Q: What does DFT-r2SCAN give for SrAg4Ga2 in Cmmm?
A: The reflectance at a wavelength of 450 nm is 62 %, the reflectance at a wavelength of 550 nm is 63 %, the reflectance at a wavelength of 633 nm is 66 % and the reflectance at a wavelength of 650 nm is 67 %.

Q: What does DFT-r2SCAN give for MgAu2AgAl2 in P-3m1?
A: The formation enthalpy is -0.39 eV/atom.

Task: estimate the DFT-r2SCAN result for Cu5ZnGa2 in I4/mmm.
Answer: average Bader volume of Cu 12.3 Å³, average Bader volume of Zn 11.9 Å³ and average Bader volume of Ga 13.4 Å³

Q: What does DFT-HSE06 give for Ba3Mo2O9 in R-3c?
A: The calculated VBM–CBM gap is 4.22 eV.

Task: estimate the r2SCAN+rVV10 result for C8H12CdN6S4 in P2_1/c.
Answer: shortest N–H distance 1.03 Å, shortest C–H distance 1.09 Å, shortest C–N distance 1.17 Å, shortest C–S distance 1.63 Å and shortest Cd–N distance 2.29 Å

Q: What does r2SCAN+rVV10 give for CeTeSe in Immm?
A: The average Bader volume of Ce is 20.8 Å³, the average Bader volume of Te is 35.6 Å³ and the average Bader volume of Se is 31.9 Å³.

Q: What does DFT-r2SCAN give for HfAuZn2 in F-43m?
A: The DOS at the Fermi level is 0.30 per eV per atom.

Q: What does r2SCAN shifted to the HSE06 gap give for ordered GeTe0.5S0.5 in P2_1/m?
A: The long-wavelength index of refraction is 4.63, the high-frequency dielectric constant is 21.5, the index of refraction at 589 nm is 3.93, the birefringence Δn at long wavelengths is 1.530, the double refraction for 589 nm light is 3.307 and the threshold energy for direct absorption of 1 per micrometer is 1.18 eV.